Calculated properties

## ordered Zr0.8Ti0.2 in Ibam, no. 72
r²SCAN results
computed energy band gap: 0.00 eV

## U2CuNiP4 in P-4m2, no. 115, superlattice with 1/1 periodicity
HISS results
computed energy band gap: 0.00 eV

## Mo4Si3Ge in C2/m
r²SCAN results
computed energy band gap: 0.00 eV

## C5BCl2MnO5 in Fdd2, no. 43, P = 2 GPa
optB88-vdW results
computed energy band gap: 3.52 eV

## Zr3GaC in Pm-3m, no. 221
HSE06 results
computed energy band gap: 0.00 eV

## LiSr3As2H in Pnma
HSE06 results
computed energy band gap: 2.13 eV

## VMnFeIn in F-43m, no. 216
PBEsol results
remark: doubtful
computed energy band gap: 0.00 eV

## Tl2SnS3 in C2/m, no. 12
HSE06 results
computed energy band gap: 1.81 eV
expt.: band gap = 1.44 eV (monoclinic)

## Fr2PdTe2 in Immm, no. 71
HSE06 results
computed energy band gap: 1.27 eV

## C2H6Br5SeTa in Cmc2_1, no. 36, P = 1 GPa
RS-DDH results
computed energy band gap: 3.54 eV

## ZnNi3O4 in Cmmm, no. 65
r2SCAN+U results
computed energy band gap: 2.30 eV

## Ca4SmO(BO3)3 in Cm, no. 8
r²SCAN results
remark: 4f levels left out
computed energy band gap: 5.06 eV

## CdGe2 in R-3m, no. 166
HSE06 results
computed energy band gap: 0.00 eV

## LiSr2CuSb2 in P-6m2, no. 187
r2SCAN+D3(BJ) results
computed energy band gap: 0.66 eV

## Y2ZrPt2 in P4/mbm
r²SCAN results
computed energy band gap: 0.00 eV

## SrSi7P10 in P1, no. 1
evGW0 results
computed energy band gap: 1.57 eV